Sr₃Hf₂O₇ (Pbcn)
functional: r2SCAN+rVV10
formation energy: -3.59 eV atom⁻¹